DFT results

## NaPb2AcSe4 [No. 139]
r²SCAN+rVV10 results
isochoric heat capacity C_V at T = 50 K: 112.0 J/(mol K)
isochoric heat capacity C_V at T = 100 K: 167.2 J/(mol K)
isochoric heat capacity C_V at T = 200 K: 190.4 J/(mol K)
isochoric heat capacity C_V at T = 298 K: 195.2 J/(mol K)
isochoric heat capacity C_V at T = 600 K: 198.4 J/(mol K)
isochoric heat capacity C_V at T = 1000 K: 199.2 J/(mol K)

## Sc2AgZn3 [No. 25]
r2SCAN meta-GGA results
formation energy relative to the convex hull: 38 meV atom⁻¹
cohesive energy (E_coh): 2.90 eV per atom
density of states at the Fermi energy: 0.58 per eV per atom
unenhanced Sommerfeld coefficient γ: 8.22 mJ/(mol K²)
crystallographic density D_x: 6.17 g cm⁻³

## Ti3Co2Ir [No. 123]
r2SCAN meta-GGA results
formation energy relative to the convex hull: 24 meV atom⁻¹
cohesive energy (E_coh): 5.71 eV per atom
density of states at the Fermi energy: 0.65 per eV per atom
unenhanced Sommerfeld coefficient γ: 9.12 mJ/(mol K²)
crystallographic density D_x: 9.05 g cm⁻³
ΔE_f with SOC: -0.600 eV per atom

## FeCo2B [Pnma]
PBEsol+DMFT results
Sommerfeld coefficient: 47.12 mJ/(mol K²)

## BaMoN2 [No. 129], on the lattice of BaSnN2
PBEsol+DMFT results
Sommerfeld coefficient: 15.148 mJ/(mol K²)

## amorphous indium gallium oxide (Ga/(In+Ga) = 0.26)
r²SCAN+rVV10 results
remark: a learned potential made the glass
phonon entropy at 300 K: 2.62 k_B per atom
zero-point energy (ZPE): 62.5 meV atom⁻¹

## magnesium tantalate (MgTa2O6) [No. 136]
r²SCAN, harmonic, at constant volume results
harmonic heat capacity C_V at 298 K (r2SCAN): 166.5 J/(mol K)

## BaErAgSe3 [No. 63]
r²SCAN+rVV10 results
phonon entropy at 50 K: 42.0 J/(mol K)
phonon entropy at 100 K: 109.2 J/(mol K)
phonon entropy at 200 K: 200.4 J/(mol K)
phonon entropy at 298 K: 257.4 J/(mol K)
phonon entropy at 600 K: 360.6 J/(mol K)
phonon entropy at 1000 K: 436.2 J/(mol K)

## La4Pd2O [No. 139]
r2SCAN meta-GGA results
formation energy relative to the convex hull: 78 meV atom⁻¹
cohesive energy (E_coh): 5.12 eV per atom
density of states at the Fermi energy: 0.82 per eV per atom
unenhanced Sommerfeld coefficient γ: 13.44 mJ/(mol K²)
crystallographic density D_x: 7.10 g cm⁻³

## LaPdAu4 [No. 187]
r2SCAN meta-GGA results
formation energy relative to the convex hull: 60 meV atom⁻¹
cohesive energy (E_coh): 4.19 eV per atom
density of states at the Fermi energy: 0.44 per eV per atom
unenhanced Sommerfeld coefficient γ: 6.30 mJ/(mol K²)
crystallographic density D_x: 13.97 g cm⁻³
ΔE_f with SOC: -0.586 eV per atom

## La2NiOs3 [No. 166]
r²SCAN, quasi-harmonic to first order, at constant pressure, with the electrons' part, if any results
heat capacity at constant pressure at 300 K (r2SCAN): 150.0 J/(mol K)

## SrPt2B [No. 180]
r2SCAN meta-GGA results
formation energy relative to the convex hull: 42 meV atom⁻¹
cohesive energy (E_coh): 5.62 eV per atom
density of states at the Fermi energy: 0.48 per eV per atom
unenhanced Sommerfeld coefficient γ: 4.56 mJ/(mol K²)
crystallographic density D_x: 11.64 g cm⁻³
ΔE_f with SOC: -0.739 eV per atom

## VSSe [No. 8], on the lattice of MoSSe
PBEsol+DMFT results
Sommerfeld coefficient: 12.090 mJ/(mol K²)

## amorphous Al0.41B0.37Mg0.22O1.39
r²SCAN+rVV10 results
remark: a learned potential made the glass
phonon entropy at 300 K: 1.60 k_B per atom
zero-point energy (ZPE): 103 meV atom⁻¹

## Sc8CoAl3 [No. 186]
r2SCAN meta-GGA results
formation energy relative to the convex hull: 0.0 meV atom⁻¹
cohesive energy (E_coh): 4.32 eV per atom
density of states at the Fermi energy: 0.21 per eV per atom
unenhanced Sommerfeld coefficient γ: 6.1 mJ/(mol K²)
crystallographic density D_x: 3.34 g cm⁻³

## Y2Ta4Zn3C3 [C2/c]
r2SCAN meta-GGA results
formation energy relative to the convex hull: 36 meV atom⁻¹
cohesive energy (E_coh): 6.17 eV per atom
density of states at the Fermi energy: 0.39 per eV per atom
unenhanced Sommerfeld coefficient γ: 11.2 mJ/(mol K²)
crystallographic density D_x: 10.08 g cm⁻³
ΔE_f with SOC: -0.565 eV per atom

## silver orthoarsenate (Ag3AsO4) [No. 15]
r2SCAN meta-GGA results
phonon entropy at 50 K: 42.4 J/(mol K)
phonon entropy at 100 K: 98.4 J/(mol K)
phonon entropy at 200 K: 182.4 J/(mol K)
phonon entropy at 298 K: 243.2 J/(mol K)
phonon entropy at 600 K: 366.4 J/(mol K)
phonon entropy at 1000 K: 464.8 J/(mol K)
measured: Ag3AsO4 (cubic, P-43n): standard entropy 276 J/(mol K) (298 K)

## BaAuZn2Al [Imm2]
r2SCAN meta-GGA results
formation energy relative to the convex hull: 77 meV atom⁻¹
cohesive energy (E_coh): 2.81 eV per atom
density of states at the Fermi energy: 0.53 per eV per atom
unenhanced Sommerfeld coefficient γ: 6.25 mJ/(mol K²)
crystallographic density D_x: 7.27 g cm⁻³
ΔE_f with SOC: -0.424 eV per atom

## ullmannite-type BiIrSe
r2SCAN meta-GGA results
isochoric heat capacity C_V at T = 50 K: 24.0 J/(mol K)
isochoric heat capacity C_V at T = 100 K: 51.6 J/(mol K)
isochoric heat capacity C_V at T = 200 K: 67.5 J/(mol K)
isochoric heat capacity C_V at T = 298 K: 71.4 J/(mol K)
isochoric heat capacity C_V at T = 600 K: 74.1 J/(mol K)
isochoric heat capacity C_V at T = 1000 K: 74.4 J/(mol K)

## Li2CrUS4 [No. 10]
r2SCAN meta-GGA results
formation energy relative to the convex hull: 62 meV atom⁻¹
cohesive energy (E_coh): 4.47 eV per atom
density of states at the Fermi energy: 0.24 per eV per atom
unenhanced Sommerfeld coefficient γ: 4.48 mJ/(mol K²)
crystallographic density D_x: 4.78 g cm⁻³
ΔE_f with SOC: -1.476 eV per atom

## MoMn5C3 [No. 8], double counting: fixed, bands: pbesol, kelvin: 600
PBEsol+DMFT at 600 K with a fixed double counting results
smaller of the magnetic-ion shares of the valence and conduction band edge states in DMFT, taken as 0 when no gap exists or a wide band sets it: 0.00 %
electronic heat capacity coefficient by DMFT: 82.8 mJ/(mol K²)

## LaZrCo [No. 129]
r2SCAN meta-GGA results
formation energy relative to the convex hull: 88 meV atom⁻¹
cohesive energy (E_coh): 4.91 eV per atom
density of states at the Fermi energy: 0.91 per eV per atom
unenhanced Sommerfeld coefficient γ: 6.42 mJ/(mol K²)
crystallographic density D_x: 7.20 g cm⁻³

## NbWS5 [No. 6]
PET-MAD, harmonic, at constant volume, on a structure that the potential relaxed and DFT didn't results
harmonic vibrational heat capacity at T = 298 K using a machine-learning force field (MLFF): 151.2 J/(mol K)

## Co2Zn11
r2SCAN meta-GGA results
volume change relative to the constituent elements: -4.39 %
formation enthalpy: -87.8 kJ/mol
E(compound) − E(competing phases): -32.0 kJ/mol
Young's modulus: 148.700 GPa
bulk modulus: 115.3 GPa
shear modulus G: 57.8 GPa

## TiReSi [No. 189]
r2SCAN meta-GGA results
formation energy relative to the convex hull: 0.0 meV atom⁻¹
cohesive energy (E_coh): 6.42 eV per atom
density of states at the Fermi energy: 0.21 per eV per atom
unenhanced Sommerfeld coefficient γ: 1.47 mJ/(mol K²)
crystallographic density D_x: 10.17 g cm⁻³
ΔE_f with SOC: -0.767 eV per atom

## TiFe6Ge4Si2 [No. 191], -1.5% uniaxial strain along [1-100]
PBEsol+DMFT results
Sommerfeld coefficient: 157.4 mJ/(mol K²)

## VPt3, (001) thin film, about 9 Å thick ({0001} on the underlying hexagonal axes), with Ni for the outermost Pt
PBEsol+DMFT results
Sommerfeld coefficient: 17.032 mJ/(mol K²)

## Pt6Ni2Al [C2/m], (001) surface, 7.7 Å film
PBEsol+DMFT results
Sommerfeld coefficient: 35.910 mJ/(mol K²)

## MgSeO3·2H2O [No. 14]
r2SCAN meta-GGA results
phonon entropy at 50 K: 9 J/(mol K)
phonon entropy at 100 K: 37 J/(mol K)
phonon entropy at 200 K: 101 J/(mol K)
phonon entropy at 298 K: 156 J/(mol K)
phonon entropy at 600 K: 285 J/(mol K)
phonon entropy at 1000 K: 397 J/(mol K)

## MgCuIn2 [No. 63]
r2SCAN meta-GGA results
formation energy relative to the convex hull: 20 meV atom⁻¹
cohesive energy (E_coh): 2.70 eV per atom
density of states at the Fermi energy: 0.24 per eV per atom
unenhanced Sommerfeld coefficient γ: 2.28 mJ/(mol K²)
crystallographic density D_x: 6.56 g cm⁻³

## Dy3Cu4Sn4 [Immm]
r2SCAN meta-GGA results
remark: 4f levels left out
formation energy relative to the convex hull: 0.0 meV atom⁻¹
density of states at the Fermi energy: 0.19 per eV per atom
unenhanced Sommerfeld coefficient γ: 5.0 mJ/(mol K²)
crystallographic density D_x: 9.00 g cm⁻³
ΔE_f with SOC: -0.567 eV per atom

## Hf4C3O [No. 65]
r2SCAN meta-GGA results
formation energy relative to the convex hull: 27 meV atom⁻¹
cohesive energy (E_coh): 7.93 eV per atom
density of states at the Fermi energy: 0.20 per eV per atom
unenhanced Sommerfeld coefficient γ: 3.76 mJ/(mol K²)
crystallographic density D_x: 12.92 g cm⁻³
ΔE_f with SOC: -1.539 eV per atom